Simulation summary

K$_2$CaAs$_2$ (Immm, no. 71) / r²SCAN+rVV10 / E$_f$ -0.7 eV per atom
CoNiSe$_2$ (P$\bar{3}$m1, no. 164) / PBEsol / E$_f$ -0.3 eV per atom
HgPSe$_2$S (P$\bar{1}$, no. 2) / rev-vdW-DF2 / E$_f$ -0.1 eV per atom
TiNb$_3$H$_8$ (Pm$\bar{3}$m, no. 221) / MS2 / E$_f$ -0.3 eV per atom
MoSi$_2$N$_4$ (P6$_3$/mmc, no. 194) / r2SCAN / E$_f$ -1.1 eV per atom
RhPtNiAl3 (P4mm) / PET-OMat-S (machine-learned potential) / E$_f$ -0.9 eV per atom
MoVSe4 (P-6m2) / PET-OMat-S (machine-learned potential) (remark: doubtful: it includes the strain energy of another functional's geometry) / E$_f$ -0.7 eV per atom
Ba2BeN2 (I4/mmm) / TPSS / E$_f$ -0.7 eV per atom
CuMnTe$_2$ (I$\bar{4}$2d, no. 122) / r²SCAN+rVV10 / E$_f$ -0.3 eV per atom
NiI (Fm-3m) / PBEsol / E$_f$ 0.1 eV per atom
Mg$_2$Ga$_2$Al (I4/mmm, no. 139) / r2SCAN / E$_f$ 0.0 eV per atom
NpSbO$_6$ (R$\bar{3}$, no. 148) / PBEsol / E$_f$ -1.9 eV per atom
Ti$_2$InC (P6$_3$/mmc, no. 194) / MACE-MPA-0 (machine-learned potential) / E$_f$ -0.7 eV per atom
V$_2$Ni (I4/mcm, no. 140) / r2SCAN / E$_f$ -0.1 eV per atom
W$_9$O$_{24}$Cl$_5$ (P2, no. 3) / r2SCAN / E$_f$ -2.1 eV per atom
ordered Hf$_{0.5}$Zr$_{0.25}$Ti$_{0.25}$N (P4mm, no. 99) / PBE (remark: doubtful: it includes the strain energy of another functional's geometry) / E$_f$ -1.7 eV per atom
Ta2CsCP2 (P4/mmm, no. 123) / PBE / E$_f$ -0.3 eV per atom
SrCaLaH$_7$ (P3m1, no. 156) / r2SCAN / E$_f$ -0.6 eV per atom
Ni2Mo5Se13 (P-6m2) / r2SCAN / E$_f$ -0.6 eV per atom
Hf$_3$HF$_{11}$ (P1, no. 1) / r2SCAN / E$_f$ -3.7 eV per atom
RbNbSeS2 (Cc) / r²SCAN+rVV10 / E$_f$ -1.2 eV per atom
EuRuIrAs$_2$ (I$\bar{4}$m2, no. 119) / r2SCAN / E$_f$ -0.8 eV per atom
RbFeOBr$_2$ (Pbcm, no. 57) / r²SCAN+rVV10 / E$_f$ -1.6 eV per atom
LiB$_3$F$_{10}$ (P1, no. 1) / r2SCAN / E$_f$ -3.1 eV per atom
Ag$_4$GeS$_4$ (P$\bar{4}$2$_1$c, no. 114) / PBE / E$_f$ -0.1 eV per atom [observed: Ag4GeS4 (phase not stated): formation enthalpy = -235 kJ/mol (298 K, EMF)]
YPaPoO$_6$ (Cmcm, no. 63) / r2SCAN / E$_f$ -3.0 eV per atom
LiCoPdF$_6$ (C2/m, no. 12) / r2SCAN / E$_f$ -2.1 eV per atom
GdCo$_{12}$B$_6$ (R$\bar{3}$m, no. 166) / r2SCAN / E$_f$ -0.2 eV per atom
CaIr (Pm$\bar{3}$m, no. 221) / r2SCAN / E$_f$ -0.1 eV per atom
Ti$_3$AlC (Pm$\bar{3}$m, no. 221) / LDA / E$_f$ -0.7 eV per atom
Na$_3$Sn$_2$C$_{16}$ (C2/m, no. 12) / r²SCAN+rVV10 / E$_f$ 0.0 eV per atom
Ti5AlC3H (R3m) / r²SCAN+rVV10 / E$_f$ -0.9 eV per atom